- antifluorite Li$_2$Te: DFT (PBE) cell volume V (12 atoms) 276.9 Å³, volume per atom 23.07 Å³
- Zr$_4$As$_5$P$_3$ (#6): DFT (LDA) cell volume V (12 atoms) 210.5 Å³, volume per atom 17.54 Å³
- NaPbMgInSe$_4$ (#74): DFT (r2SCAN) cell volume V 780.2 Å³, number of formula units Z 4
- WMoRu$_2$Co$_4$ (#38): PET-OMat-S (machine-learned potential) cell volume V 199.2 Å³, number of formula units Z 2, volume per atom 12.45 Å³